thorium nickel silicide (ThNiSi) [P6$_3$/mmc] by DFT-r2SCAN => total spin moment 0.00 μB/formula unit
ilmenite-type MnMgO$_3$ by DFT-HSE06 => net moment m per formula unit 0.00 μB
Hf5C4S2 [P-3m1] by DFT-r2SCAN => magnetic moment per formula unit 0.00 μB
MoSeF$_7$ [P2$_1$] by r2SCAN+U+rVV10 => net moment m per formula unit 0.00 μB
aluminum sulfide (AlS) [P6$_3$/mmc] by DFT-HSE06 => magnetic moment 0.00 μB/formula unit
manganese nitride (MnN) [I4/mmm] by optB88-vdW => total spin moment 0.00 μB per formula unit
cesium silver gold bromide (Cs$_2$AgAuBr$_6$) [I4/mmm] by HSEsol => magnetic moment 0.00 μB/formula unit
Li2CuAu3Sn2 [P3m1] by DFT-r2SCAN => net moment 0.00 μB/formula unit
potassium nickel chloride (K$_2$NiCl$_4$) [I4/mmm] by PBEsol+SOC (remark: other calculations of this phase find no net moment) => magnetic moment per formula unit 0.87 μB
ZrFeSn intermetallic [F$\bar{4}$3m] by DFT-r2SCAN => total magnetic moment 1.84 μB per formula unit
Ra2Mg(PO4)2 [P21/c] by DFT-r2SCAN => net moment per formula unit 0.00 μB
TlSbS2 [P21] by DFT-r2SCAN => magnetic moment per formula unit 0.00 μB
hafnium niobium oxide (HfNb$_2$O$_7$) [C2/c] by r2SCAN+rVV10 => total magnetic moment per formula unit 0.00 μB
Fe$_3$CoPt$_4$ intermetallic [C2/m] by DFT-PBEsol (remark: another spin order may be lower) => total magnetic moment 11.94 μB per formula unit
strontium calcium vanadium oxide (SrCaV$_4$O$_8$) [Imm2] by DFT-r2SCAN (remark: another spin order may be lower) => magnetic moment 7.99 μB/formula unit
Ti6VTe2 [P-62m] by DFT-r2SCAN => total magnetic moment 2.95 μB per formula unit